DFT results

DFT-HSE06 predicts that orthorhombic KRb3Cl4F4 (Amm2, no. 38) has a cell volume of 602.0 Å³ and a number of formula units Z of 2.

DFT-HSE06 gives CdLaAu2Zn2 (P-3m1) a cell volume (6 atoms) of 126.1 Å³.

DFT-HSE06 predicts that tetragonal Ra2ScZrO5F (P4mm, no. 99) has a cell volume (10 atoms) of 151.2 Å³.

PBE+D3 predicts that zincblende LiBr has a cell volume (8 atoms) of 194.6 Å³.

DFT-r2SCAN gives Sc2NbVO8 (Amm2) a cell volume (24 atoms) of 327.2 Å³ and a volume per atom of 13.63 Å³.

r²SCAN+rVV10 gives triclinic C10H6Cl4GaNSe2 (P-1, no. 2) a cell volume of 701.8 Å³, a number of formula units Z of 2 and a volume per atom of 14.62 Å³.

GFN1-xTB (tight binding) gives cubic Ti3NbN4 (Pm-3m, no. 221) a cell volume of 68.05 Å³ and a number of atoms in the cell of 8.

DFT-r2SCAN gives CaCuAsF (P4/nmm) a cell volume (Z = 2) of 130.7 Å³ and a volume per atom of 16.34 Å³.

DFT-r2SCAN predicts that tetragonal RbIn4 (I4/mmm, no. 139) has a cell volume of 310.5 Å³, a number of formula units Z of 2 and a volume per atom of 31.05 Å³.

DFT-PBEsol predicts that monoclinic CuZr (Cm, no. 8) has a cell volume (16 atoms) of 270.3 Å³.

DFT-r2SCAN predicts that monoclinic GdTi4C2O4 (P2/c, no. 13) has a cell volume (Z = 2) of 252.3 Å³.

DFT-PBEsol predicts that orthorhombic Mo2PtAg (Pmm2, no. 25) has a cell volume of 61.16 Å³ and a number of atoms in the cell of 4.